First-principles data

1. tetragonal La₃Cd₂ (I4/mmm): AM05 cell volume V 298.0 Å³, number of formula units Z 2, volume per atom 29.80 Å³
2. MgPbSeS (P1): hybrid DFT (HSE06) cell volume V (Z = 2) 213.1 Å³
3. tetragonal Na₂CdSnSe₄ (I4̄): vdW-DF3-opt1 (remark: doubtful: it relaxed to a cell whose proportions differ from the given one's by over 8%) cell volume V 471.2 Å³, number of formula units Z 2, volume per atom 29.45 Å³
4. tetragonal Be₅Te₃Se₂ (I4̄m2): DFT (r2SCAN) cell volume V 407.6 Å³, number of formula units Z 2
5. cubic YCu (Pm3̄m): DFT (PBEsol) cell volume V (2 atoms) 40.13 Å³
6. rhombohedral Sc₄Y₄As₄Bi₃Sb (R3m): hybrid DFT (HSE06) cell volume V (hexagonal axes) 1218 Å³, number of formula units Z 3, volume per atom 25.38 Å³
7. trigonal In₂PAs (P3m1): DFT-LDA cell volume V (12 atoms) 311.0 Å³
8. rhombohedral Ba₃Lu₄O₉ (R3): r2SCAN+rVV10 cell volume V (hexagonal axes) 766.1 Å³, number of formula units Z 3